Calculated properties

Task: estimate the r2SCAN result for AlMg₂Sn (space group I4/mmm, tetragonal).
Answer: average Bader volume of Mg 7.2 Å3, average Bader volume of Al 29.7 Å3 and average Bader volume of Sn 39.5 Å3

Task: estimate the r2SCAN result for AlMg₂Pt₄Si₃ (space group P4̄m2, tetragonal).
Answer: average Bader volume of Mg 6.4 Å3, average Bader volume of Pt 26.6 Å3, average Bader volume of Al 5.4 Å3 and average Bader volume of Si 13.2 Å3